Computed values

Formula & Symmetry & Functional & Result \\
\hline
Cu3Au-type ScPt$_{3}$ & - & optB86b-vdW & unit cell volume (Z = 1) 63.00 Å³ \\
tetragonal PbFeCO$_{2}$ & P4/mmm & GGA-PBE & unit-cell volume (5 atoms) 60.26 Å³ \\
triclinic SiGeS$_{3}$Se & P1 & PET-MAD-S 1.6+D3(BJ) (machine-learned potential) & cell volume 159.3 Å³; number of formula units Z 1 \\
Zn5I2O12 & R3 & r²SCAN & unit-cell volume (hexagonal axes) 608.2 Å³; number of formula units Z 3 \\